Calculated properties

the Ir₂Si(1 1 2) surface [Pnma, no. 62] was studied in LDA, where its surface energy equals 2.54 J/m². the tapiolite Ta₂FeO₆(1 0 0) surface was studied in r²SCAN, where its surface energy equals 1.15 J/m².